Simulation summary

Crystal  Space group  Theory  Unscreened plasma energy of free electrons [eV]  Least unscreened plasma energy over polarisations [eV]  Lowest plasmon [eV]  Plasmonic quality −ε1/ε2 at 633 nm  Sunlight absorbed by an opaque piece [%]  Daylight through a 10 nm film [%]
BaPdPtGa  R3m  r2SCAN  4.49  2.22  10.03  0.48  41  42